## rock-salt calcium sulfide (space group Fm$\bar{3}$m, cubic)
revPBE results
unit cell volume (8 atoms): 191.4 Å³
volume per atom: 23.93 Å³

## CrMn2Ni (space group Fm-3m)
LDA results
remark: doubtful
unit cell volume: 170.2 Å³
number of formula units Z: 4
volume per atom: 10.64 Å³

## CaCuGe (space group P6$_3$/mmc, hexagonal)
GGA-PBEsol results
unit cell volume: 116.8 Å³
number of formula units Z: 2

## TaMn$_6$Pd (space group Amm2, orthorhombic)
r²SCAN results
unit cell volume (Z = 2): 237.6 Å³